DFT (LDA) run on C8H28F6N2O4V2 [P-1], at 2 GPa finished: max. atomic spin moment ms = 0.959 Bohr magnetons